Calculated properties

formula	symmetry	system	functional	remark	result
LiPdAlF6	P-31c	at 300 K	r2SCAN	-	κph 6.4 W/(m·K); κL (isotopically pure) 6.4 W/(m·K); lattice thermal conductivity including grain-boundary scattering (100 nm grains) 4.5 W/(m·K); lattice thermal diffusivity 2.1 mm²/s; constant-volume heat capacity 3.04 MJ/(m³ K); heat-capacity-weighted anharmonic linewidth-to-frequency ratio in percent 3.0
NbS2Br2	C2/m	at 600 K	r²SCAN+rVV10	-	κph 2.3 W/(m·K); κL (isotopically pure) 2.3 W/(m·K); lattice thermal conductivity including grain-boundary scattering (100 nm grains) 1.8 W/(m·K); lattice thermal diffusivity 1.4 mm²/s; constant-volume heat capacity 1.65 MJ/(m³ K); heat-capacity-weighted anharmonic linewidth-to-frequency ratio in percent 3.3
SrSnSiO5	C2/c	at 300 K	r2SCAN	-	κph 2.9 W/(m·K); κL (isotopically pure) 3.0 W/(m·K); lattice thermal conductivity including grain-boundary scattering (100 nm grains) 2.3 W/(m·K); lattice thermal diffusivity 1.3 mm²/s; constant-volume heat capacity 2.29 MJ/(m³ K); heat-capacity-weighted anharmonic linewidth-to-frequency ratio in percent 3.0
RbSn4S8	C2/m	at 600 K	r²SCAN+rVV10	metallic, and in good metals electrons carry most of the heat; the lattice part leaves out scattering by electrons, so may be too high	κph 1.2 W/(m·K); κL (isotopically pure) 1.2 W/(m·K); lattice thermal conductivity including grain-boundary scattering (100 nm grains) 1.0 W/(m·K); lattice thermal diffusivity 0.85 mm²/s; constant-volume heat capacity 1.37 MJ/(m³ K); heat-capacity-weighted anharmonic linewidth-to-frequency ratio in percent 6.5
strontium thioaluminate	Fddd	at 600 K	r2SCAN	-	a-axis phonon thermal conductivity κph 2.2 W/(m·K); phonon thermal conductivity along b 1.8 W/(m·K); κL along c 1.0 W/(m·K)
KYBeF6	P21/m	at 300 K	r2SCAN	-	a-axis phonon thermal conductivity κph 1.2 W/(m·K)
copper molybdate	P-1	at 600 K	r2SCAN	-	a-axis phonon thermal conductivity κph 1.9 W/(m·K); phonon thermal conductivity along b 3.3 W/(m·K); κL along c 2.6 W/(m·K)
FeAs3O9	Cc	at 300 K	r²SCAN+U	-	κph 2.2 W/(m·K); κL (isotopically pure) 2.2 W/(m·K); lattice thermal conductivity including grain-boundary scattering (100 nm grains) 1.7 W/(m·K); lattice thermal diffusivity 1.0 mm²/s; constant-volume heat capacity 2.16 MJ/(m³ K); heat-capacity-weighted anharmonic linewidth-to-frequency ratio in percent 2.8
ScWN3	P21/m	at 300 K	r2SCAN	-	a-axis phonon thermal conductivity κph 14 W/(m·K); phonon thermal conductivity along b 21 W/(m·K); κL along c 13 W/(m·K)
AgCrZrS4	Imma	at 600 K	r2SCAN	-	κph 1.2 W/(m·K); κL (isotopically pure) 1.2 W/(m·K); lattice thermal conductivity including grain-boundary scattering (100 nm grains) 1.0 W/(m·K); lattice thermal diffusivity 0.60 mm²/s; constant-volume heat capacity 1.96 MJ/(m³ K); heat-capacity-weighted anharmonic linewidth-to-frequency ratio in percent 7.0
Cu4CoGe2S7	C2	at 300 K	r2SCAN	-	κph 7.9 W/(m·K); κL (isotopically pure) 7.9 W/(m·K); lattice thermal conductivity including grain-boundary scattering (100 nm grains) 3.1 W/(m·K); lattice thermal diffusivity 3.9 mm²/s; constant-volume heat capacity 2.05 MJ/(m³ K); heat-capacity-weighted anharmonic linewidth-to-frequency ratio in percent 2.7
AgCuZnGeTe4	I-4	at 300 K	r²SCAN+rVV10	-	a-axis phonon thermal conductivity κph 3.5 W/(m·K); phonon thermal conductivity along b 3.5 W/(m·K); κL along c 2.8 W/(m·K)
Sr2CuO2F2	I4/mmm	at 600 K	r2SCAN	-	a-axis phonon thermal conductivity κph 4.0 W/(m·K); phonon thermal conductivity along b 4.0 W/(m·K); κL along c 2.4 W/(m·K)
ZnMnGa4Se8	C2	at 300 K	r²SCAN+rVV10	-	a-axis phonon thermal conductivity κph 5.7 W/(m·K); phonon thermal conductivity along b 7.7 W/(m·K); κL along c 5.3 W/(m·K)
beta-LiErO2	-	at 300 K	r2SCAN	-	a-axis phonon thermal conductivity κph 5.5 W/(m·K); phonon thermal conductivity along b 5.8 W/(m·K); κL along c 5.1 W/(m·K)
aluminum tantalate	I41/a	at 600 K	r2SCAN	-	a-axis phonon thermal conductivity κph 5.0 W/(m·K); phonon thermal conductivity along b 5.0 W/(m·K); κL along c 4.2 W/(m·K)
ErCoO3	Pnma	at 300 K	r²SCAN+U	-	a-axis phonon thermal conductivity κph 12 W/(m·K); phonon thermal conductivity along b 11 W/(m·K); κL along c 11 W/(m·K)
AgCuZnSnTe4	I-4	at 300 K	r²SCAN+rVV10	-	a-axis phonon thermal conductivity κph 3.6 W/(m·K); phonon thermal conductivity along b 3.6 W/(m·K); κL along c 3.0 W/(m·K)
Ni2Te3O8	C2/c	at 600 K	r²SCAN+U	-	κph 2.0 W/(m·K); κL (isotopically pure) 2.0 W/(m·K); lattice thermal conductivity including grain-boundary scattering (100 nm grains) 1.7 W/(m·K); lattice thermal diffusivity 0.74 mm²/s; constant-volume heat capacity 2.71 MJ/(m³ K); heat-capacity-weighted anharmonic linewidth-to-frequency ratio in percent 5.0
ZrGeTeSe3	Cmc21	at 300 K	r²SCAN+rVV10	-	κph 4.8 W/(m·K); κL (isotopically pure) 4.9 W/(m·K); lattice thermal conductivity including grain-boundary scattering (100 nm grains) 2.9 W/(m·K); lattice thermal diffusivity 3.1 mm²/s; constant-volume heat capacity 1.53 MJ/(m³ K); heat-capacity-weighted anharmonic linewidth-to-frequency ratio in percent 1.1
CrSe2	P63/mmc	at 600 K	r²SCAN+rVV10	-	κph 13 W/(m·K); κL (isotopically pure) 14 W/(m·K); lattice thermal conductivity including grain-boundary scattering (100 nm grains) 8.1 W/(m·K); lattice thermal diffusivity 6.7 mm²/s; constant-volume heat capacity 2.01 MJ/(m³ K); heat-capacity-weighted anharmonic linewidth-to-frequency ratio in percent 1.7
SnGeO4	I41md	at 300 K	r2SCAN	-	a-axis phonon thermal conductivity κph 14 W/(m·K); phonon thermal conductivity along b 14 W/(m·K); κL along c 24 W/(m·K)
La3MgAlSe7	P63	at 600 K	r²SCAN+rVV10	-	a-axis phonon thermal conductivity κph 0.70 W/(m·K); phonon thermal conductivity along b 0.70 W/(m·K); κL along c 1.1 W/(m·K)
Zr3Si	P42/n	at 600 K	r2SCAN	metallic, and in good metals electrons carry most of the heat; the lattice part leaves out scattering by electrons, so may be too high	a-axis phonon thermal conductivity κph 2.6 W/(m·K); phonon thermal conductivity along b 2.6 W/(m·K); κL along c 3.1 W/(m·K)